Computed values

Formula & Space group & Case & Method & Remark & Result \\
\hline
HfTa$_2$W$_4$ & P1 & - & r2SCAN meta-GGA & - & ρ 17.26 g/cm³; energy relative to competing phases 56 meV/atom; atomization energy per atom 7.81 eV per atom; DOS at the Fermi level 0.51 per eV per atom \\
BaLu$_2$O$_4$ & Pnma & - & r2SCAN meta-GGA & - & ρ 8.82 g/cm³; energy relative to competing phases -1 meV/atom; atomization energy per atom 6.73 eV per atom \\
Mn4Si3 & P-31m & - & r2SCAN meta-GGA & - & ρ 5.81 g/cm³; energy relative to competing phases 85 meV/atom; atomization energy per atom 4.12 eV per atom; DOS at the Fermi level 0.43 per eV per atom \\
Li8La4TiNb7O28 & Pm & - & r2SCAN meta-GGA & - & ρ 5.16 g/cm³; energy relative to competing phases 32 meV/atom; atomization energy per atom 6.31 eV per atom; DOS at the Fermi level 0.09 per eV per atom \\
amorphous Si52Al48 oxynitride with 18% N & - & - & r2SCAN+rVV10 & a learned potential made the glass & mass density 2.733 g/cm³; Young's modulus (Y) 121.936 GPa; mean number of nearest neighbours around a cation 4.197; average bond length 1.738 Å; ΔE$_f$ -2.658 eV per atom \\
W$_2$Pt$_2$C & P-3m1 & - & r2SCAN meta-GGA & - & ρ 18.39 g/cm³; energy relative to competing phases 268 meV/atom; atomization energy per atom 6.99 eV per atom; DOS at the Fermi level 0.47 per eV per atom \\
PdAl$_6$ & Cmcm & - & r2SCAN meta-GGA & - & ρ 3.96 g/cm³ \\
AgHfGe$_2$O$_7$ & C2 & - & r2SCAN meta-GGA & - & ρ 6.22 g/cm³ \\
cobalt-tantalum-zirconium metallic glass (91 at.% Co, 5 at.% Ta and 4 at.% Zr) & - & - & r2SCAN meta-GGA & a learned potential made the glass; some cells are partly ordered & mass density 9.43 g/cm³ \\
RbNa$_2$Ba$_2$H$_4$Br$_2$F & I4/mmm & - & r2SCAN meta-GGA & - & ρ 3.75 g/cm³; atomization energy per atom 3.06 eV per atom \\
CuGa$_3$P$_2$Te$_2$ & P-4m2 & - & HSE06 hybrid DFT & - & ρ 5.154 g/cm³; nearest-neighbor distance averaged over all atoms 2.460 Å; a-axis length 4.033 Å; cell parameter along the c axis 11.68 Å; mean distance between the tellurium site and the 4 closest atoms 2.579 Å \\
a-Al$_{22.6}$Si$_{14.5}$O$_{62.9}$ & - & - & r2SCAN+rVV10 & a learned potential made the glass & mass density 2.747 g/cm³; Young's modulus (Y) 109.245 GPa; mean number of nearest neighbours around a cation 4.273; average bond length 1.737 Å; ΔE$_f$ -3.074 eV per atom \\
Zn3Ta2O8 & C2/c & - & r2SCAN meta-GGA & - & ρ 7.81 g/cm³; energy relative to competing phases 10 meV/atom; atomization energy per atom 5.71 eV per atom \\
a-Si$_{33.8}$B$_{4.6}$O$_{35.7}$N$_{25.9}$ & - & - & r2SCAN+rVV10 & a learned potential made the glass & mass density 2.496 g/cm³; Young's modulus (Y) 119 GPa; mean number of nearest neighbours around a cation 3.85; average bond length 1.655 Å; ΔE$_f$ -2.01 eV per atom \\
Sc2SnO5 & P-1 & no spin & r2SCAN+rVV10 & - & ρ 5.05 g/cm³; atomization energy per atom 6.36 eV per atom \\
HfGeBr4Cl2 & Cm & - & r2SCAN meta-GGA & - & ρ 3.65 g/cm³; energy relative to competing phases 43 meV/atom; atomization energy per atom 3.62 eV per atom \\